r²SCAN predicts that Ta2NbW3 [Cmmm] has a unit cell volume (12 atoms) of 201.4 Å³ and a volume per atom of 16.78 Å³.
GGA-PBEsol gives austenitic Ni2MnGa a unit cell volume of 186.3 Å³ and a number of atoms in the cell of 16.
PET-OMat-S (machine-learned potential) gives Al3GaSb4 [P-43m] a unit cell volume of 241.6 Å³ and a number of formula units Z of 1.
r2SCAN+rVV10 gives TlInTeO6 [P42nm] a unit cell volume (Z = 2) of 229.7 Å³.
HSEsol predicts that D022 titanium trialuminide has a unit cell volume of 123.2 Å³ and a number of atoms in the cell of 8.
optPBE-vdW predicts that yttrium orthotantalate (YTaO4) [Cmc21] has a unit cell volume of 323.4 Å³ and a number of formula units Z of 4.
r²SCAN gives RhSn4 [I41/acd] a unit cell volume (40 atoms) of 928.8 Å³.
RPBE predicts that rocksalt cadmium(II) selenide has a unit cell volume (Z = 4) of 196.4 Å³.